Compound & Symmetry & Case & Functional & Result & experiment \\
\hline
simple cubic Bi & Pm-3m & - & r2SCAN+rVV10 & K0 51 GPa & Bi (R-3m): bulk modulus = 33 GPa (298 K) \\
LaAgOTe & P4/nmm & valence-band holes & r2SCAN + SOC & Seebeck coefficient S at T = 600 K and doping concentration 1e+18 cm⁻³ 530 μV K⁻¹; Seebeck coefficient S at T = 600 K and doping concentration 1e+19 cm⁻³ 336 μV K⁻¹; Seebeck coefficient S at T = 600 K and doping concentration 1e+20 cm⁻³ 168 μV K⁻¹; Seebeck coefficient S at T = 600 K and doping concentration 1e+21 cm⁻³ 68 μV K⁻¹ & - \\
CdPtF6 & R-3 & - & DFT-r2SCAN & rms displacement of Cd along c at 298 K 0.115 Å; root mean square atomic displacement (Cd, ⊥ c, 298 K) 0.133 Å; rms displacement of Pt along c at 298 K 0.101 Å; root mean square atomic displacement (Pt, ⊥ c, 298 K) 0.115 Å; rms displacement of F along c at 298 K 0.154 Å; root mean square atomic displacement (F, ⊥ c, 298 K) 0.150 Å & - \\
Ca2GeP2 & P2_1/c & - & DFT-r2SCAN & Ge 4s orbital occupancy per atom 1.4; band center ε_4s − E_VBM of occupied Ge states -9.22 eV; Ge 4p orbital occupancy per atom 2.8; P 3p orbital occupancy per atom 4.4; band center ε_3p − E_VBM of occupied P states -2.19 eV & - \\
molybdenum boron carbide & Cmcm & - & r2SCANh & elastic stiffness constant C33 618 GPa; elastic stiffness constant C44 187 GPa; elastic stiffness constant C66 196 GPa & - \\
LaRu2Ge2 & I4/mmm & - & r2SCAN+DMFT at 600 K with a fixed double counting, paramagnetic & paramagnetic DMFT band gap 0.0 eV; mass enhancement m*/m from DFT+DMFT 1.08; instantaneous local moment (DFT+DMFT) 1.458 Bohr magnetons & - \\
ZrPd5Zn & P4/mmm & - & DFT-r2SCAN & L* value 80; CIELAB red-green coordinate a* -4; CIELAB b* -8; colour coordinate C* (CIELAB) 9 & - \\
Sc2MoO6 & P42/mnm & - & r2SCANh & net magnetization 0.0 μB/atom & - \\